| Compound | Space group | Functional | Result |
|---|---|---|---|
| Ga2AlP3 | P3m1 | r²SCAN | unit cell volume (6 atoms) 123.4 Å³; volume per atom 20.57 Å³ |
| SnSc2NiO6 | P-6m2, no. 187 | PBEsol | unit cell volume 116.4 Å³; number of formula units Z 1 |
| Ga2In3As4Sb | R3m, no. 160 | r²SCAN | unit cell volume (hexagonal axes) 824.2 Å³; number of formula units Z 3 |
| Ga2Co4WZr | P4/mmm, no. 123 | r²SCAN | unit cell volume (Z = 1) 105.4 Å³ |